DFT results

Calculations on GeSbTe3 [No. 160] with DFT (r2SCAN) yield a √⟨v_F²⟩ of 6.74 10⁵ m/s, an intraband plasma frequency for a-axis polarisation of 4.77 eV, a plasma frequency along the b axis of 4.77 eV, a plasma frequency along the c axis of 4.09 eV and a r2SCAN mean in-plane plasma frequency ω_p,∥ of 4.77 eV.
With DFT (r2SCAN), we obtain for Ca2GaGe [No. 38] a √⟨v_F²⟩ of 5.07 10⁵ m/s, an intraband plasma frequency for a-axis polarisation of 1.71 eV, a plasma frequency along the b axis of 3.99 eV and a plasma frequency along the c axis of 1.27 eV.
Calculations on Sc2PdGa8 [No. 123] with DFT (r2SCAN) yield a √⟨v_F²⟩ of 7.37 10⁵ m/s, an intraband plasma frequency for a-axis polarisation of 6.01 eV, a plasma frequency along the b axis of 6.01 eV and a plasma frequency along the c axis of 3.81 eV.
With DFT (r2SCAN), we obtain for Cu6Zn6Al [No. 42] a √⟨v_F²⟩ of 9.94 10⁵ m/s.